Computed values

At the r²SCAN level, Be1 Mg1 O2 (I-42d) shows a unit cell volume (16 atoms) of 144.6 Å³.
According to EAM (force field), Co6PtNi (Pmm2) has a unit cell volume of 91.09 Å³ and a number of formula units Z of 1.
According to GGA-PBEsol, Mo5 Ta2 (R-3m) has a unit cell volume (hexagonal axes) of 334.3 Å³ and a number of atoms in the cell of 21.
At the GGA-PBEsol level, Ti (titanium) (Fm-3m) shows a unit cell volume of 66.77 Å³ and a number of atoms in the cell of 4.
At the HSE level, Cd2 Mg2 Se1 Te3 (R3m) shows a cell volume V (hexagonal axes) of 785.1 Å³ and a number of atoms in the cell of 24.
At the MACE-MPA-0 (machine-learned potential) level, N1 Sn4 (Cmmm) shows a volume of the unit cell of 234.2 Å³ and a number of formula units Z of 2.
According to HSE, Au6 Si1 (R-3m) has a unit cell volume (hexagonal axes, Z = 3) of 363.6 Å³.
According to rev-vdW-DF2, BiScSe3 (P21/m) has a unit cell volume (10 atoms) of 273.4 Å³.
According to HSEsol, Ba2ZnO2I2 (C2/m) has a unit cell volume (14 atoms) of 375.3 Å³.
At the PET-MAD-S 1.6+D3(BJ) (machine-learned potential) level, Hg1 Mg1 Se3 Te1 Zn2 (P1) shows a conventional cell volume of 209.5 Å³, a number of formula units Z of 1 and a volume per atom of 26.18 Å³.
According to DFT-LDA, ordered Mg₀.₂₅Cd₀.₇₅Se (R3m) has a cell volume (hexagonal axes, 24 atoms) of 645.2 Å³ and a volume per atom of 26.88 Å³.
According to optB88-vdW, Pt2 S2 Se4 Ti1 (P3m1) has a unit-cell volume of 193.7 Å³, a number of atoms in the cell of 9 and a volume per atom of 21.52 Å³.
At the HSE level, Ca2 O6 Sn1 Ti1 (P2₁/c) shows a volume of the unit cell of 234.0 Å³ and a number of formula units Z of 2.
At the r²SCAN level, K8 O9 Pb2 (P1) shows a unit cell volume of 387.8 Å³ and a number of formula units Z of 1.
At the WC level, PbZnSe2 (I-42d) shows a unit cell volume (Z = 4) of 415.2 Å³.
According to PET-OMAD-S (machine-learned potential), As2 Be1 K2 Rb2 (R-3m) has a volume of the conventional unit cell (hexagonal axes, Z = 3) of 746.9 Å³.